Simulation summary

BaSrBiSbO$_{6}$ in R3, neutral interstitial lithium atom, 30-atom host supercell | r²SCAN | maximum host-atom displacement: 0.774 Å